Calculated properties

[HSEsol] PtTe5 (P2/m), +1.12% shear strain between [010] and [100]: theoretical band gap = 0.00 eV
[r2SCAN+rVV10] triclinic C8H22CeCl3O3 (#2): Ce 5d electron count per atom (filled states) = 1.2, mean energy of the filled cerium 5d states measured from the valence band edge = -4.73 eV, Ce 4f electron count per atom (filled states) = 1.2, mean energy of the filled cerium 4f states measured from the valence band edge = -0.30 eV, H 1s electron count per atom (filled states) = 0.6, mean energy of the filled hydrogen 1s states measured from the valence band edge = -6.06 eV
[r²SCAN] Sr2Mg3Pd2 (C2/m): high-energy cut-off of the phonon spectrum = 32 meV
[r²SCAN] cubic CaMgCu4 (#216): intensity reflection coefficient at 450 nm = 53 %, intensity reflection coefficient at 550 nm = 70 %, intensity reflection coefficient at 633 nm = 73 %, intensity reflection coefficient at 650 nm = 73 %